When Rb3Mn4F12 [P4/mmm] (element: Rb, temperature: 800, vacancies: 0) is calculated with PET-OMat, by classical dynamics (remark: an upper limit), the log10 of Rb's tracer diffusion coefficient (or its upper limit) at 800 K in the perfect crystal, in dynamics under a universal potential is -7.65 cm²/s.